Simulation summary

According to PBEsol+DMFT, Fe4Te3SeS4 (space group #8) has an electronic heat capacity coefficient γ of 18.77 mJ/(mol K²). At the PBEsol+DMFT level, CoPt5 (space group #189) shows an electronic heat capacity coefficient γ of 75.66 mJ/(mol K²). At the PBEsol+DMFT level, Cr5Te (space group #65) (pressure: 8 GPa) shows an electronic heat capacity coefficient γ of 14.010 mJ/(mol K²). At the PBEsol+DMFT level, CoSnGe (space group #216) shows an electronic heat capacity coefficient γ of 4.086 mJ/(mol K²). According to PBEsol+DMFT, Ba3NiRu2Ir3As6 (space group #22) has an electronic heat capacity coefficient γ of 22.41 mJ/(mol K²). According to PBEsol+DMFT, Hf2TiN3 (space group I4/mmm) has an electronic heat capacity coefficient γ of 5.892 mJ/(mol K²). According to PBEsol+DMFT, HfNbNiSi3 (space group #38) has an electronic heat capacity coefficient γ of 7.926 mJ/(mol K²). According to PBEsol+DMFT, the (10-10) surface of NbMo2 (space group P-3m1) (11.6 Å film) has an electronic heat capacity coefficient γ of 5.922 mJ/(mol K²). At the PBEsol+DMFT level, Pd5Ru (space group Cmmm) shows an electronic heat capacity coefficient γ of 34.368 mJ/(mol K²). According to PBEsol+DMFT, Ti3AlN (space group Pm-3m) (+2.4% uniaxial strain along [001]) has an electronic heat capacity coefficient γ of 11.380 mJ/(mol K²). At the PBEsol+DMFT level, Mo4Ag3O12 (space group #204) shows an electronic heat capacity coefficient γ of 12.56 mJ/(mol K²). According to PBEsol+DMFT, Hf3MoC4 (space group I4/mmm) has an electronic heat capacity coefficient γ of 6.832 mJ/(mol K²). At the PBEsol+DMFT level, Cu2Si2S3O3 (space group Pmm2) shows an electronic heat capacity coefficient γ of 4.24 mJ/(mol K²). According to PBEsol+DMFT, HfFe4Al8 (space group I4/mmm) (at 5 GPa) has an electronic heat capacity coefficient γ of 133.1 mJ/(mol K²). According to PBEsol+DMFT, Zr2RuIn (space group #123) (in the unit cell of Zr2FeIn) has an electronic heat capacity coefficient γ of 7.952 mJ/(mol K²). According to PBEsol+DMFT, the (100) LaFeSi2 surface (space group #63) (slab thickness = 4.1 Å) has an electronic heat capacity coefficient γ of 10.484 mJ/(mol K²).